PBEsol predicts that monoclinic Au2CrInO4 in C2/m (remark: not the ground state) has an avg. NN distance at the Au site (2 neighbors) of 2.044 Å.